Computed values

1. Cs3AuGe4 in Pmmn: DFT (LDA) unit-cell volume (Z = 2) 532.5 Å³
2. Ti2VSi2 in P4/mbm: DFT-r2SCAN unit-cell volume (10 atoms) 144.3 Å³